GAM run on magnesium tungstate (MgWO₄) (P2₁/c) finished: unit-cell volume (24 atoms) = 650.3 Å³, volume per atom = 27.09 Å³
PBEsol run on ScMnIr₄ (F-43m) (remark: not the ground state) finished: unit-cell volume = 384.6 Å³, number of formula units Z = 4, volume per atom = 16.03 Å³
r2SCAN run on Sc₃Zr₃FeTe₂ (P-62m) finished: unit-cell volume (9 atoms) = 191.4 Å³
r²SCAN+U+rVV10 run on spinel cobalt manganite finished: unit-cell volume = 302.1 Å³, number of atoms in the cell = 28
r2SCAN run on Pt₂PdSi (Cmcm) finished: unit-cell volume = 236.6 Å³, number of formula units Z = 4, volume per atom = 14.79 Å³
LDA run on Zr6MnSnPb (P-6) finished: unit-cell volume = 185.6 Å³, number of atoms in the cell = 9, volume per atom = 20.62 Å³
r2SCAN run on Zr₂Co₂Pb (Cmmm) finished: unit-cell volume (10 atoms) = 183.0 Å³
PBE run on P₂WO₈ (Pnnm) finished: unit-cell volume (Z = 2) = 307.7 Å³
PBEsol run on PdPtSn₂ (Pmn2₁) finished: unit-cell volume = 152.8 Å³, number of formula units Z = 2, volume per atom = 19.10 Å³
PET-OMat-S (machine-learned potential) run on Zr3Ni4Ge2Si2 (Immm) finished: unit-cell volume = 324.5 Å³, number of formula units Z = 2
HSE06 run on CsErS₂ (R-3m) finished: unit-cell volume (hexagonal axes) = 344.5 Å³, number of formula units Z = 3
r²SCAN+D3(BJ) run on B₄N₃As (P-6m2) finished: unit-cell volume (Z = 1) = 91.03 Å³
PBEsol run on sodium manganese trifluoride (NaMnF₃) (Pm-3m) (remark: not the ground state) finished: unit-cell volume = 71.70 Å³, number of atoms in the cell = 5
r²SCAN+rVV10 run on ZnGa2TeSe3 (P1) finished: unit-cell volume = 177.4 Å³, number of atoms in the cell = 7
PBEsol run on Ca₂Zr₂N₅ (P4/mmm) finished: unit-cell volume (Z = 1) = 135.4 Å³
r2SCAN run on CaSi2O5 (P-1) finished: unit-cell volume (32 atoms) = 330.2 Å³
r²SCANh run on B2 YRh (Pm-3m) finished: unit-cell volume = 39.76 Å³, number of formula units Z = 1
rVV10 run on TaCl₃Br (C2/m) finished: unit-cell volume = 516.2 Å³, number of atoms in the cell = 20
SevenNet-l3i5 (machine-learned potential) run on Si₃Te₄ (C2/m) finished: unit-cell volume (14 atoms) = 379.2 Å³
r2SCAN run on Sc₂InAlO₆ (R3) finished: unit-cell volume (hexagonal axes) = 331.9 Å³, number of atoms in the cell = 30, volume per atom = 11.06 Å³
PBEsol run on Al₇Ga₂P₃As₆ (Cm) finished: unit-cell volume = 792.2 Å³, number of formula units Z = 2
PET-MAD-S 1.6+D3(BJ) (machine-learned potential) run on Sc₅AlN₆ (C2/m) finished: unit-cell volume = 255.8 Å³, number of atoms in the cell = 24
SevenNet-0 (machine-learned potential) run on BaGe₂Sn₃ (P6/mmm) finished: unit-cell volume (6 atoms) = 174.1 Å³, volume per atom = 29.02 Å³
r2SCAN run on Ba2CPNBr2 (Cm) finished: unit-cell volume (14 atoms) = 429.2 Å³
r²SCAN+rVV10 run on Tl₂Mg₃Te₄ (Pnma) finished: unit-cell volume = 1308 Å³, number of atoms in the cell = 36, volume per atom = 36.34 Å³
vdW-DF-cx run on HfSi₂O₆ (C222) finished: unit-cell volume = 306.8 Å³, number of atoms in the cell = 18, volume per atom = 17.04 Å³
r2SCAN run on Ba₂ZnAsSb (P2₁/m) finished: unit-cell volume = 353.4 Å³, number of formula units Z = 2
PBEsol run on FeSbTe (P21/c) finished: unit-cell volume (12 atoms) = 236.5 Å³
r²SCAN+D3(BJ) run on gallium oxychloride (GaOCl) (Pmmn) finished: unit-cell volume = 95.56 Å³, number of atoms in the cell = 6
PET-OMat-S (machine-learned potential) run on ZrPtPdZn (I-4m2) finished: unit-cell volume = 131.5 Å³, number of formula units Z = 2
r2SCAN run on LaRhAs₂ (R-3m) finished: unit-cell volume (hexagonal axes) = 247.8 Å³, number of formula units Z = 3
SCAN run on LaCrGa₃ (Pm-3m) finished: unit-cell volume = 102.2 Å³, number of formula units Z = 1